Computed values

alpha-CdSO4 (Pmn21)
functional: r²SCAN
cell volume V: 147.0 Å³
number of formula units Z: 2
volume per atom: 12.25 Å³

Co2 Ni1 Si6 (Cmmm, No. 65)
functional: PBE
volume of the conventional unit cell (36 atoms): 468.4 Å³

Al1 Ga5 N6 (P3m1, No. 156)
functional: GFN1-xTB (tight binding)
unit cell volume (Z = 1): 153.8 Å³

Al1 Rh7 (Fm$\bar{3}$m, No. 225)
functional: GFN1-xTB (tight binding)
volume of the conventional unit cell: 432.4 Å³
number of formula units Z: 4
volume per atom: 13.51 Å³

BaZrAl8 (C2/m)
functional: PBEsol
volume of the conventional unit cell (20 atoms): 408.0 Å³
volume per atom: 20.40 Å³

F48 Mn16 Sr7 Zn1 (P31m, No. 157)
functional: HSE06
conventional cell volume: 1116 Å³
number of atoms in the cell: 72

B7 F2 N7 Na1 O2 P1 (P$\bar{1}$, No. 2)
functional: r2SCAN+rVV10
unit cell volume (40 atoms): 494.0 Å³

Ag2 Sr1 (C2/c, No. 15)
functional: r²SCAN
unit cell volume: 306.7 Å³
number of atoms in the cell: 12